DFT results

formula	space group	functional	remark	result
Ba2NdAlO5	P21	DD-r2SCANH	4f levels left out	DD-r²SCANH direct–fundamental gap difference Eg,dir − Eg 0.02 eV
Al2PdCl8	P21/c	HSE06	-	theoretical smallest valence-to-conduction band separation at the same k-point 3.10 eV; theoretical fundamental gap including spin–orbit effects 3.07 eV
Ga4P3Sb	P-43m	PET-MAD-S 1.6 (machine-learned potential)	-	V/N 22.2 Å^3/atom
C3H5N2O4PZn	P21/c	r2SCAN+rVV10	-	E_above_hull 124 meV atom⁻¹; cohesive energy 4.73 eV atom⁻¹; density ρ 2.30 g/cc